DFT results

Tl2MgCoF6 in Fm-3m by r²SCAN+U → Mg–F nearest-neighbor distance 2.03 angstrom, Co–F nearest-neighbor distance 2.08 angstrom, Tl–F nearest-neighbor distance 2.90 angstrom
Au7Zn2Ga2 in C2/m by DFT (r2SCAN) → nearest-neighbour spacing d(Ga–Ga) 2.46 angstrom, Au–Ga nearest-neighbor distance 2.56 angstrom, Au–Zn nearest-neighbor distance 2.62 angstrom
Sc2AlGe2 in C2/m by DFT (r2SCAN) → Al–Ge nearest-neighbor distance 2.50 angstrom, nearest-neighbour spacing d(Ge–Ge) 2.55 angstrom, Sc–Ge nearest-neighbor distance 2.80 angstrom
TlMnRhSe3 in Cmcm by DFT (r2SCAN) → Mn–Se nearest-neighbor distance 2.44 angstrom, Rh–Se nearest-neighbor distance 2.57 angstrom, Tl–Se nearest-neighbor distance 3.35 angstrom
Tl2TeI2Cl4 in I4/m by r²SCAN+rVV10 → Te–Cl nearest-neighbor distance 2.55 angstrom, Te–I nearest-neighbor distance 2.95 angstrom, Tl–Cl nearest-neighbor distance 3.35 angstrom
RhGeTe4 in Cmc2_1 by r²SCAN+rVV10 → Rh–Ge nearest-neighbor distance 2.39 angstrom, Rh–Te nearest-neighbor distance 2.66 angstrom, Ge–Te nearest-neighbor distance 2.67 angstrom, nearest-neighbour spacing d(Te–Te) 2.73 angstrom
C8H4F4N2O in P-1 by r²SCAN+rVV10 → H–N nearest-neighbor distance 1.04 angstrom, C–H nearest-neighbor distance 1.09 angstrom, C–O nearest-neighbor distance 1.24 angstrom, C–F nearest-neighbor distance 1.33 angstrom, C–N nearest-neighbor distance 1.37 angstrom
Zr2NiGa2 in C2/m by DFT (r2SCAN) → Ni–Ga nearest-neighbor distance 2.35 angstrom, Zr–Ga nearest-neighbor distance 2.77 angstrom